Q: What does r²SCAN+rVV10 give for Hg2Sb4Sr3 (No. 12)?
A: The nearest neighbours (Sb–Sb) is 2.81 Å, the nearest neighbours (Hg–Sb) is 2.89 Å and the nearest neighbours (Sr–Sb) is 3.29 Å.

Q: What does r2SCAN meta-GGA give for Cs2GaH6Mn (No. 164)?
A: The nearest neighbours (Mn–H) is 1.67 Å, the nearest neighbours (Ga–H) is 1.95 Å and the nearest neighbours (Cs–H) is 3.11 Å.

Task: estimate the r2SCAN meta-GGA result for SiTa3 (No. 82).
Answer: nearest neighbours (Ta–Si) 2.58 Å

Q: What does r2SCAN meta-GGA give for SrGa2B2O7 (Cmcm)?
A: The nearest neighbours (B–O) is 1.35 Å, the nearest neighbours (Ga–O) is 1.84 Å and the nearest neighbours (Sr–O) is 2.59 Å.

Q: What does r2SCAN meta-GGA give for CdO7P2Ra (No. 2)?
A: The nearest neighbours (P–O) is 1.50 Å, the nearest neighbours (Cd–O) is 2.21 Å and the nearest neighbours (Ra–O) is 2.73 Å.

Q: What does r2SCAN meta-GGA give for AgGaY2 (No. 225)?
A: The nearest neighbours (Y–Ag) is 3.12 Å and the nearest neighbours (Y–Ga) is 3.12 Å.

Q: What does r2SCAN meta-GGA give for Ag2NSr4 (No. 139)?
A: The nearest neighbours (Sr–N) is 2.58 Å and the nearest neighbours (Sr–Ag) is 3.23 Å.

Task: estimate the r²SCAN+rVV10 result for Br3InRb (No. 147).
Answer: nearest neighbours (In–Br) 2.61 Å and nearest neighbours (Rb–Br) 3.35 Å

Q: What does r2SCAN meta-GGA give for Ag2LaSc2Sn2 (No. 166)?
A: The nearest neighbours (Sc–Ag) is 2.81 Å, the nearest neighbours (Ag–Sn) is 2.88 Å and the nearest neighbours (La–Sn) is 3.37 Å.

Task: estimate the r2SCAN meta-GGA result for Ni12P7Tm2 (No. 174).
Answer: nearest neighbours (Ni–P) 2.13 Å and nearest neighbours (Tm–P) 2.83 Å

Q: What does r2SCAN meta-GGA give for C2Nb4SZn (No. 187)?
A: The nearest neighbours (Nb–C) is 2.17 Å, the nearest neighbours (Nb–S) is 2.57 Å and the nearest neighbours (Nb–Zn) is 2.86 Å.

Q: What does r2SCAN meta-GGA give for Al3PtSi2Zr3 (No. 189)?
A: The nearest neighbours (Pt–Al) is 2.56 Å, the nearest neighbours (Al–Si) is 2.59 Å and the nearest neighbours (Zr–Pt) is 2.80 Å.

Task: estimate the r²SCAN+U result for Li3MnNbO6 (C2).
Answer: nearest neighbours (Mn–O) 1.89 Å, nearest neighbours (Li–O) 1.94 Å and nearest neighbours (Nb–O) 1.98 Å

Task: estimate the r2SCAN meta-GGA result for AlIr5Sc4 (No. 123).
Answer: nearest neighbours (Ir–Al) 2.66 Å and nearest neighbours (Sc–Ir) 2.76 Å

Task: estimate the r2SCAN meta-GGA result for ZrTa3Si2 (Fmm2).
Answer: nearest neighbours (Si–Si) 2.56 Å, nearest neighbours (Ta–Si) 2.65 Å and nearest neighbours (Zr–Si) 2.70 Å

Task: estimate the r2SCAN meta-GGA result for HoPt2Si (No. 62).
Answer: nearest neighbours (Pt–Si) 2.47 Å and nearest neighbours (Ho–Si) 2.94 Å